First-principles data

DFT-r2SCAN gives Pd2Pt4Au3 (C2/m) a conventional cell volume of 572.8 Å³, a number of formula units Z of 4 and a volume per atom of 15.91 Å³.